Pt(111)/YF3(010) was studied in r²SCAN+rVV10 with HSE06 band edges, where its barrier height Φ_Bn equals 4.64 eV.
Within r²SCAN with hybrid band edges, Ge covered by amorphous Be0.6Hf0.4O1.4 (remark: a learned potential made the glass; this method failed its lab check) is found to have a conduction band discontinuity (Be0.6Hf0.4O1.4 relative to Ge) of 3.262 eV and a valence band discontinuity (barrier for holes) of 3.072 eV.
Within r²SCAN+rVV10 with HSE06 band edges, Cu2CdGeSe4(103) with a NbAs2(10-1) overlayer (remark: this method failed a lab check: a barrier's change between two metals on one substrate) is found to have a barrier height Φ_Bn of 0.367 eV and a barrier height Φ_Bp of 0.461 eV.
Within r²SCAN with HSE06 band edges, AlGaAs2(001) with an Al overlayer (remark: this method failed a lab check: a barrier's change between two contacts on one III–V crystal; this method failed a lab check: a barrier's change between two nitrides or other such compounds on Si or Ge) is found to have a barrier height Φ_Bn of 0.928 eV and a barrier height Φ_Bp of 0.811 eV.
Within r²SCAN with hybrid band edges, In2AsP covered by amorphous Sc0.7Zr0.3O1.65 (remark: a learned potential made the glass; this method failed its lab check) is found to have a conduction band discontinuity (Sc0.7Zr0.3O1.65 relative to In2AsP) of 2.983 eV and a valence band discontinuity (barrier for holes) of 2.099 eV.
BaTe(100) with a TiC(100) overlayer was studied in r²SCAN+rVV10 with HSE06 band edges (remark: this method failed a lab check: a barrier's change between two metals on one substrate), where its barrier height Φ_Bn equals 1.39 eV and its barrier height Φ_Bp equals 0.65 eV.
Within r²SCAN+rVV10 with HSE06 band edges, NiAl(110)/Mg-terminated KMgF3(001) is found to have a barrier height Φ_Bn of 4.24 eV.
Within r²SCAN with HSE06 band edges, Si(110) with a ZrSi2 overlayer is found to have a barrier height Φ_Bn of 0.498 eV and a barrier height Φ_Bp of 0.621 eV. Measurements on ZrSi2 on Si find a Schottky barrier for electrons of 0.55 eV (n-type, highest reported value) and a Schottky barrier for holes of 0.55 eV (p-type).
Within r²SCAN with HSE06 band edges, InGaAs2(001) with a WC overlayer (remark: this method failed a lab check: a barrier's change between two contacts on one III–V crystal; this method failed a lab check: a barrier's change between two nitrides or other such compounds on Si or Ge) is found to have a barrier height Φ_Bn of -0.0968 eV and a barrier height Φ_Bp of 0.616 eV.
Within r²SCAN+rVV10 with HSE06 band edges, MgO(100) with a V3S(110) overlayer (remark: this method failed a lab check: a barrier's change between two metals on one substrate) is found to have a barrier height Φ_Bn of 2.47 eV and a barrier height Φ_Bp of 4.23 eV.
cubic C(110) with a LaGa2(10-11) overlayer, coincidence cell 2 was studied in r²SCAN+rVV10 with HSE06 band edges (remark: this method failed a lab check: a barrier's change between two metals on one substrate), where its barrier height Φ_Bn equals 4.10 eV and its barrier height Φ_Bp equals 1.21 eV.
CrN(100) with an Al(100) overlayer was studied in r²SCAN+rVV10 with HSE06 band edges (remark: this method failed a lab check: a barrier's change between two metals on one substrate), where its barrier height Φ_Bn equals 0.631 eV and its barrier height Φ_Bp equals 0.987 eV.